r2SCAN run on ScSnF₇ (P2₁/c) finished: first-neighbor distance r(Sn–F) = 1.95 angstrom, first-neighbor distance r(Sc–F) = 2.02 angstrom
r2SCAN+U run on K₃MnO₄ (potassium hypomanganate) (P2₁3) finished: first-neighbor distance r(Mn–O) = 1.67 angstrom, first-neighbor distance r(K–O) = 2.59 angstrom